{"compound": "orthorhombic BaAu5Ge2", "space_group": "Immm", "method": "r2SCAN", "states at the Fermi level per eV per atom of its element (Ba 5d)": 0.39, "states at the Fermi level per eV per atom of its element (Au 5d)": 0.084, "states at the Fermi level per eV per atom of its element (Ge 4s)": 0.067, "states at the Fermi level per eV per atom of its element (Ge 4p)": 0.43}
{"compound": "cubic VMoCr2", "space_group": "F-43m", "method": "r2SCAN", "states at the Fermi level per eV per atom of its element (V 3d)": 1.07, "states at the Fermi level per eV per atom of its element (Mo 4d)": 0.56, "states at the Fermi level per eV per atom of its element (Cr 3d)": 0.75}
{"compound": "monoclinic Nb4CS5", "space_group": "C2/m", "method": "r2SCAN", "states at the Fermi level per eV per atom of its element (Nb 4d)": 0.36, "states at the Fermi level per eV per atom of its element (C 2p)": 0.029, "states at the Fermi level per eV per atom of its element (S 3p)": 0.082}
{"compound": "rhombohedral Ba3In2Sn7", "space_group": "R-3m", "method": "r2SCAN", "states at the Fermi level per eV per atom of its element (Ba 5d)": 0.36, "states at the Fermi level per eV per atom of its element (In 5s)": 0.16, "states at the Fermi level per eV per atom of its element (In 5p)": 0.21, "states at the Fermi level per eV per atom of its element (Sn 5s)": 0.078, "states at the Fermi level per eV per atom of its element (Sn 5p)": 0.33}
{"compound": "monoclinic Ti11Co4Pt9", "space_group": "P2/m", "method": "r2SCAN", "states at the Fermi level per eV per atom of its element (Ti 3d)": 0.76, "states at the Fermi level per eV per atom of its element (Co 3d)": 0.38, "states at the Fermi level per eV per atom of its element (Pt 5d)": 0.22}
{"compound": "GdYPBr2", "space_group": "P3m1", "method": "r2SCAN+rVV10", "states at the Fermi level per eV per atom of its element (Gd 5d)": 0.51, "states at the Fermi level per eV per atom of its element (Gd 4f)": 0.065, "states at the Fermi level per eV per atom of its element (Y 4d)": 0.47, "states at the Fermi level per eV per atom of its element (P 3p)": 0.047, "states at the Fermi level per eV per atom of its element (Br 4p)": 0.038}
{"compound": "CeRhSn", "space_group": "P-62m", "method": "r2SCAN", "states at the Fermi level per eV per atom of its element (Ce 5d)": 0.43, "states at the Fermi level per eV per atom of its element (Ce 4f)": 3.19, "states at the Fermi level per eV per atom of its element (Rh 4d)": 0.26, "states at the Fermi level per eV per atom of its element (Sn 5s)": 0.012, "states at the Fermi level per eV per atom of its element (Sn 5p)": 0.29}
{"compound": "monoclinic Sc2Zr3NbN6", "space_group": "C2/m", "method": "r2SCAN", "states at the Fermi level per eV per atom of its element (Sc 3d)": 0.19, "states at the Fermi level per eV per atom of its element (Zr 4d)": 0.29, "states at the Fermi level per eV per atom of its element (Nb 4d)": 1.14, "states at the Fermi level per eV per atom of its element (N 2p)": 0.096}
{"compound": "tetragonal ordered Mg0.5Zn0.5Rh", "space_group": "P4/mmm", "method": "r2SCAN", "states at the Fermi level per eV per atom of its element (Rh 4d)": 0.68, "states at the Fermi level per eV per atom of its element (Zn 3d)": 0.027}
{"compound": "orthorhombic Ag5PTe2S4", "space_group": "Amm2", "method": "r2SCAN", "states at the Fermi level per eV per atom of its element (Ag 4d)": 0.020, "states at the Fermi level per eV per atom of its element (P 3p)": 0.002, "states at the Fermi level per eV per atom of its element (Te 5s)": 0.003, "states at the Fermi level per eV per atom of its element (Te 5p)": 0.17, "states at the Fermi level per eV per atom of its element (S 3p)": 0.017}
{"compound": "monoclinic Mg2Rh2Ge3", "space_group": "C2/m", "method": "r2SCAN", "states at the Fermi level per eV per atom of its element (Rh 4d)": 0.32, "states at the Fermi level per eV per atom of its element (Ge 4s)": 0.043, "states at the Fermi level per eV per atom of its element (Ge 4p)": 0.29}
{"compound": "trigonal LaNiPdAl", "space_group": "P-3m1", "method": "r2SCAN", "states at the Fermi level per eV per atom of its element (La 5d)": 0.63, "states at the Fermi level per eV per atom of its element (La 4f)": 0.083, "states at the Fermi level per eV per atom of its element (Ni 3d)": 0.39, "states at the Fermi level per eV per atom of its element (Pd 4d)": 0.13, "states at the Fermi level per eV per atom of its element (Al 3p)": 0.54}
{"compound": "monoclinic La2Ni2Al3", "space_group": "C2/m", "method": "r2SCAN", "states at the Fermi level per eV per atom of its element (La 5d)": 1.01, "states at the Fermi level per eV per atom of its element (La 4f)": 0.10, "states at the Fermi level per eV per atom of its element (Ni 3d)": 0.43, "states at the Fermi level per eV per atom of its element (Al 3p)": 0.39}
{"compound": "tetragonal RuPd4", "space_group": "I4/m", "method": "r2SCAN", "states at the Fermi level per eV per atom of its element (Ru 4d)": 1.49, "states at the Fermi level per eV per atom of its element (Pd 4d)": 0.80}
{"compound": "orthorhombic Fr2CuCrS4", "space_group": "Fddd", "method": "r2SCAN+rVV10", "states at the Fermi level per eV per atom of its element (Cu 3d)": 0.21, "states at the Fermi level per eV per atom of its element (Cr 3d)": 1.70, "states at the Fermi level per eV per atom of its element (S 3p)": 0.45}
{"compound": "CuHg2F8", "space_group": "C2/m", "method": "r2SCAN", "states at the Fermi level per eV per atom of its element (Cu 3d)": 0.30, "states at the Fermi level per eV per atom of its element (Hg 5d)": 0.20, "states at the Fermi level per eV per atom of its element (F 2p)": 0.17}